* ScZrAsP (P4/mmm, no. 123): DFT-r2SCAN E_above_hull 39 meV per atom, cohesion energy 5.53 eV atom⁻¹, total DOS at the Fermi energy 0.34 per eV per atom, unenhanced Sommerfeld coefficient γ 3.20 mJ/(mol K²), density 5.18 g cm⁻³
* Ca₃Co₂O₇ (Cmc2₁, no. 36): harmonic phonons (r2SCAN, with PBEsol+U's Born charges) ω_upper/ω_lower of the lowest phonon gap (r2SCAN, 1 if none) 1.02, DFT-r2SCAN zero point energy 63.6 meV per atom, r2SCAN vibrational entropy at 298 K 223 J/(mol K), constant-volume heat capacity at 298 K (r2SCAN, harmonic approximation) 235 J/(mol K), harmonic vibrational heat capacity per unit volume at 298 K calculated with r2SCAN 3.02 MJ/(m³·K)
* ScAg₄ (I4/m, no. 87): DFT-r2SCAN E_above_hull 0.0 meV per atom, cohesion energy 3.29 eV atom⁻¹, total DOS at the Fermi energy 0.36 per eV per atom, unenhanced Sommerfeld coefficient γ 4.25 mJ/(mol K²), density 8.92 g cm⁻³
* Ta₂NbWC₄ (P4mm, no. 99): PBEsol+DMFT linear specific heat coefficient γ 7.040 mJ/(mol K²)
* Ti₂Ni₄Zn₃ (C2/m, no. 12): DFT-r2SCAN E_above_hull 24 meV per atom, cohesion energy 3.95 eV atom⁻¹, total DOS at the Fermi energy 0.42 per eV per atom, unenhanced Sommerfeld coefficient γ 8.91 mJ/(mol K²), density 7.84 g cm⁻³
* LaY₂ScTe₄ (P2/m, no. 10): r2SCAN+rVV10 E_above_hull 68 meV per atom, cohesion energy 4.92 eV atom⁻¹, total DOS at the Fermi energy 0.66 per eV per atom, unenhanced Sommerfeld coefficient γ 12.40 mJ/(mol K²), density 6.18 g cm⁻³, heat of formation with spin-orbit effects included -1.514 eV atom⁻¹
* Sc₂TiNi₂ (Immm, no. 71): DFT-r2SCAN E_above_hull 88 meV per atom, cohesion energy 4.72 eV atom⁻¹, total DOS at the Fermi energy 0.94 per eV per atom, unenhanced Sommerfeld coefficient γ 11.05 mJ/(mol K²), density 5.06 g cm⁻³
* amorphous Si–Al–B–Mg–O (18.4 at.% Si, 6.4 at.% Al, 6.4 at.% B, 6.4 at.% Mg and 62.4 at.% O): r2SCAN+rVV10 (remark: a learned potential made the glass) vibrational entropy S_vib at 300 K 1.72 k_B per atom, zero-point energy 102 meV per atom